Calculated properties

Formula  Symmetry  Theory  Result
Na2ZnTaO4  P-6m2  SevenNet-l3i5 (machine-learned potential)  unit-cell volume (Z = 1) 115.5 Å³; volume per atom 14.44 Å³
Ba2OsH6  Fm-3m  GGA-PBE  volume of the conventional unit cell 531.0 Å³; number of formula units Z 4
SnZnS2  P-6m2  vdW-DF2  unit-cell volume 250.3 Å³; number of formula units Z 2
LiP2  P2/m  r²SCAN  cell volume 115.3 Å³; number of atoms in the cell 6